{"formula": "ScMnFe₄", "sg": "#216", "xc": "r2SCAN meta-GGA", "compression modulus [GPa]": 110}
{"formula": "Mn3O2F4", "sg": "P42/mnm", "xc": "r2SCAN+U", "compression modulus [GPa]": 104}
{"formula": "Zr₄GeC₂P", "sg": "#187", "xc": "PET-OMAD-S (machine-learned potential)", "compression modulus [GPa]": 152}
{"formula": "Ti₄CoN₂", "sg": "#63", "xc": "r2SCAN meta-GGA", "compression modulus [GPa]": 215}